DFT results

crystal & space group & theory & magnetic moment [μB/formula unit] \\
\hline
tetragonal intermetallic Cr$_{2}$AgCu & P4/mmm & GGA-PBEsol & 0.00 \\
monoclinic Y$_{2}$CoSnO$_{6}$ (yttrium cobalt tin oxide) & P2$_{1}$/c & r2SCAN+U+rVV10 & 0.00 \\
wurtzite cadmium selenide & P6$_{3}$mc & r2SCAN+rVV10 & 0.00 \\
MoPO4 & P-1 & r2SCANh & 0.00 \\